DFT results

## TlF (Pbcm)
r2SCAN+rVV10 results
dNN(Tl–F): 2.43 angstrom